Crystal  Space group  Method  Remark  Result
ZrGa₂  P6/mmm  HSE06  -  conventional cell volume 53.17 Å³; number of atoms in the cell 3
Ta₆InSn  Pm3̄  GGA-PBEsol  -  conventional cell volume 145.8 Å³; number of atoms in the cell 8
AgScV2Te4  P21/m  r²SCAN  -  conventional cell volume (Z = 2) 409.1 Å³; volume per atom 25.57 Å³
VPO₄  Pnma  r2SCAN+U  -  conventional cell volume (24 atoms) 264.0 Å³
Pt₃In₂Cu  P3̄m1  GGA-PBEsol  -  conventional cell volume 98.28 Å³; number of atoms in the cell 6
DyRuSi₂  Cmcm  r²SCAN  -  conventional cell volume 280.3 Å³; number of formula units Z 4; volume per atom 17.52 Å³
Be16Si16As31N  C2  r2SCANh  -  conventional cell volume (128 atoms) 2355 Å³; volume per atom 18.40 Å³
Cu₄Ag  P4/nmm  r²SCAN  -  conventional cell volume 126.5 Å³; number of formula units Z 2
LiMnO₂  P1̄  CHGNet 0.3.0 (machine-learned potential)  -  conventional cell volume 38.73 Å³; number of atoms in the cell 4
hexagonal WSi₂  P6₄22  PET-OMat-S (machine-learned potential)  -  conventional cell volume (9 atoms) 122.6 Å³
GeHgTe₂  R3̄m  PET-MAD-S 1.6 (machine-learned potential)  -  conventional cell volume (hexagonal axes) 330.8 Å³; number of formula units Z 3; volume per atom 27.56 Å³
GeC₃  Imm2  r2SCAN+rVV10  -  conventional cell volume (16 atoms) 139.7 Å³; volume per atom 8.730 Å³
SrNiO₃  P6₃mc  r²SCAN  -  conventional cell volume (10 atoms) 119.7 Å³
HgMgS2  P3m1  PET-OMAD-S (machine-learned potential)  -  conventional cell volume 95.50 Å³; number of formula units Z 1
Nb5CoZn4  P4/mmm  GGA-PBEsol  -  conventional cell volume 151.4 Å³; number of formula units Z 1
ZrS2Br2  P-1  rVV10  -  conventional cell volume 265.5 Å³; number of formula units Z 2
PtSSe  P2/m  BEEF-vdW  doubtful: it relaxed to a cell whose proportions differ from the given one's by over 8%  conventional cell volume 138.3 Å³; number of atoms in the cell 6
Al2Ti  Immm  r²SCAN  -  conventional cell volume (6 atoms) 96.61 Å³
BaMgGe  P4/nmm  optB88-vdW  -  conventional cell volume (Z = 2) 173.6 Å³
V₃W₃Cr₂  Immm  GGA-PBEsol  -  conventional cell volume (16 atoms) 216.7 Å³
MgBeZn₂Te₄  R3m  PET-OMAD-S (machine-learned potential)  -  conventional cell volume (hexagonal axes) 665.6 Å³; number of formula units Z 3
LaAuOSe  Cmme  r²SCAN  -  conventional cell volume 332.3 Å³; number of atoms in the cell 16
Ir3Ge7-type Mo₃Sb₇  -  r²SCAN  -  conventional cell volume 890.4 Å³; number of formula units Z 4; volume per atom 22.26 Å³
RbH₃Cl₄  R3̄c  r²SCAN  -  conventional cell volume (hexagonal axes, 48 atoms) 1112 Å³